## amorphous InGaZnO (atomic ratio In:Ga:Zn:O = 14.3:14.3:14.3:57.1), In antisite on the Ga site (In_Ga)
DFT-HSE06 results
remark: this method failed its lab check; a learned potential made the glass
standard deviation of the (+1/0) charge transition level above the VBM across sites: 0.23 eV